{"formula": "Cu27O28PdSr13Y", "sg": "P1", "xc": "B3LYP", "calculated band-gap energy [eV]": 2.74}
{"formula": "Co4CuNi4Ru", "sg": "P2/m", "xc": "PBEsol+SOC", "magnetic moment per atom [Bohr magnetons per atom]": 0.91}
{"formula": "SrAgSn4", "sg": "P21/m", "xc": "r2SCAN", "unscreened Drude ħω_p [eV]": 4.72, "minimum unscreened plasma energy over polarizations [eV]": 4.59, "lowest plasmon frequency [eV]": 12.19, "plasmonic quality factor −ε_1/ε_2 at 633 nm": 0.90, "solar absorptance of an opaque sample [%]": 25, "visible light transmittance of a 10 nm film [%]": 20}
{"formula": "Ag2Se4Te3", "sg": "C2/c", "xc": "r²SCAN+rVV10", "Ag 4d partial density of states at the Fermi level per eV per Ag atom": 0.10, "Te 5s partial density of states at the Fermi level per eV per Te atom": 0.014, "Te 5p partial density of states at the Fermi level per eV per Te atom": 0.51, "Se 4p partial density of states at the Fermi level per eV per Se atom": 0.31}
{"formula": "In2Ir2RhSnY3", "sg": "Amm2", "xc": "r2SCAN", "bulk modulus B_0 [GPa]": 118}
{"formula": "O4RuW", "sg": "P-42_1m", "xc": "r2SCAN", "calculated band-gap energy [eV]": 0.30}
{"formula": "CrRu3", "sg": "P6_3/mmc", "xc": "r2SCAN", "magnetic moment per atom [Bohr magnetons per atom]": 0.20}
{"formula": "AuBaGe", "sg": "P6_3/mmc", "xc": "r2SCAN", "width of the energy range where the principal components of Re ε differ in sign [eV]": 0.35, "interband ε_2 averaged over 800–2500 nm": 12}
{"formula": "GePS", "sg": "P2221", "xc": "HSE06", "calculated minimum direct band gap [eV]": 2.69}
{"formula": "Ru3Sc2Zn", "sg": "R-3m", "xc": "r²SCAN + spin-orbit coupling", "Sc orbital moment for magnetization along the c axis [μB]": -0.001, "orbital moment of Sc for a-axis magnetisation [μB]": -0.005}
{"formula": "IrLaO6Sb", "sg": "P312", "xc": "r2SCAN", "calculated band-gap energy [eV]": 0.00}
{"formula": "Al2NiTm", "sg": "Cmcm", "xc": "r2SCAN", "heat of formation [eV/atom]": -0.70}
{"formula": "Mo3Ti4V4", "sg": "C2/m", "xc": "r2SCAN", "Ti 3d partial density of states at the Fermi level per eV per Ti atom": 1.08, "V 3d partial density of states at the Fermi level per eV per V atom": 1.04, "Mo 4d partial density of states at the Fermi level per eV per Mo atom": 0.47}
{"formula": "AlCNa(001) slab", "sg": "P4/nmm", "xc": "r2SCAN", "surface energy γ [J/m^2]": 0.40}
{"formula": "Ba3Si2Zn4", "sg": "C2/m", "xc": "r2SCAN", "average QTAIM charge of Ba [e]": 1.22, "average QTAIM charge of Zn [e]": -0.38, "average QTAIM charge of Si [e]": -1.08}
{"formula": "C12H10MgO5S", "sg": "C2/c", "case": "H monovacancy, site 8f at 0.19 0.31 0.2", "xc": "r²SCAN+rVV10 with HSE06 band edges", "no. of unpaired e⁻ (charge 0)": 1, "no. of unpaired e⁻ (charge -1)": 0.00}
{"formula": "GaO3V", "sg": "Cmcm", "case": "at 600 K", "xc": "r²SCAN+U", "median speed of heat-carrying phonons along the highest-κ direction [km s⁻¹]": 3.5, "median lifetime of the phonons responsible for heat conduction along the easiest heat-flow direction [ps]": 3.2}
{"formula": "SrCu2GaF8", "sg": "P-1", "xc": "r²SCAN+U", "maximum ρλ over the transport axes [×10⁻¹⁶ Ω m²]": 495, "degree of spin polarization of the current [%]": -100}
{"formula": "PtSe8Zr3", "sg": "P-3m1", "case": "at 6 GPa", "xc": "LDA", "density of states N(E) averaged over approximately E_F ± 0.4 eV [states/eV per atom]": 0.220}
{"formula": "Al2Ga4La", "sg": "Immm", "xc": "r2SCAN", "ε″ (interband, 3 eV)": 23, "ε″ (interband, 5 eV)": 7.8}
{"formula": "Co3W", "sg": "R-3m", "case": "on the lattice of NbCo3", "xc": "r2SCAN", "density of states N(E) averaged over approximately E_F ± 0.4 eV [states/eV per atom]": 0.614, "spin polarisation of the electronic states near the Fermi level [%]": -8.25, "maximum local spin moment [μB]": 0.916}
{"formula": "Ba3F2N2Sr", "sg": "Cm", "xc": "r²SCAN + spin-orbit coupling", "remark": "The undoped crystal's own electrons and holes change the coefficient by 10 μV/K or more up to 10¹⁸ per cm³ at 900 K, and the second set's often at heavier doping and lower temperature too. Those values hang on the gap, and on giving electrons and holes the same relaxation time. r2SCAN usually makes a gap too narrow. HSE06 gives these bands a gap of 2.14 eV; The holes are so heavy that they may hop rather than move in bands, which the calculation assumes", "undoped Seebeck coefficient at 900 K [uV/K]": -800}
{"formula": "V5Si2P", "sg": "I4/mcm", "xc": "r2SCAN", "main component V_zz of the EFG tensor at Si [×10²¹ V/m²]": 1.74, "asymmetry parameter of the electric field gradient at Si": 0.53, "main component V_zz of the EFG tensor at P [×10²¹ V/m²]": 2.43, "asymmetry parameter of the electric field gradient at P": 0.00}
{"formula": "Al0.6Ge0.4O1.7 deposited on GaN", "xc": "r²SCAN with hybrid band edges", "remark": "a learned potential made the glass; this method failed a lab check: barrier for electrons", "conduction band offset ΔE_c (positive if lower in GaN) [eV]": 1.749}